First-principles data

Formula; Space group; System; Functional; Remark; Result
RbAuTe; Pmma; -; r2SCAN+rVV10 and r2SCAN; -; average LO phonon energy 11 meV
Rb2NiF5; P4/mmm, #123; ↑↓↑↓ spin stacking of (100) planes; hybrid DFT (HSE06); -; largest local magnetic moment (spin contribution) 0.931 μB
Sr3GaRhO6; R-3c, #167; -; DFT (r2SCAN); -; "mean Bader atomic volume of strontium 15.9 Å3; mean Bader atomic volume of gallium 8.7 Å3; mean Bader atomic volume of rhodium 11.3 Å3; mean Bader atomic volume of oxygen 13.0 Å3"
C30H30Cl10N6Pu; P-1, #2; -; r2SCAN+rVV10; -; "energy above hull (E_hull) 206 meV atom⁻¹; E_coh 4.80 eV/atom; volumetric mass density 1.97 g/cm³"
Ta7Nb2; P-3m1, #164; -; DFT (r2SCAN); -; ⟨ε_2^inter⟩ (800–2500 nm) 11
famatinite-type In0.25Ga0.75P; -; (103) slab; DFT (r2SCAN); -; surface energy γ 0.99 J/m2
ScZr2Rh4Zn; R-3m, #166; (11-20) biaxial strain, ε = +1.5%; DFT (r2SCAN); -; "c-axis lattice parameter 22.52 Å; volumetric mass density 8.866 g/cm³; ⟨d_NN⟩ 2.724 Å; min. Zn–1NN distance 2.752 Å; longest Zn bond length in the first coordination shell 3.180 Å; ε_⊥ (normal to the (11-20) plane) -1.844 %"
SrBi2O6; P-31m, #162; La_Sr center, equilibrated with the crystal's decomposition phases; r2SCAN with HSE06 band edges; further charges may be stable; formation energy in the +1 charge state with the Fermi level at the valence band maximum -2.25 eV
CaZr2TeO8; Cmmm, #65; -; DFT (r2SCAN); -; "stiffness matrix element C11 414 GPa; stiffness matrix element C12 19.2 GPa; stiffness matrix element C13 135 GPa; stiffness matrix element C22 350 GPa; stiffness matrix element C23 106 GPa; stiffness matrix element C33 369 GPa"
TiNi4Al5; P4/mmm; -; DFT (r2SCAN); -; volume 12.6 Å³/atom
Hf5CON3; R3m, #160; nonmagnetic calculation; DFT (r2SCAN); -; enthalpy of formation -1.82 eV/atom
Mg2Ir3Zn3; Amm2; neutral N interstitial, 24-atom cell, from the pure elements; r2SCAN+SOC; -; ΔE_f 0.72 eV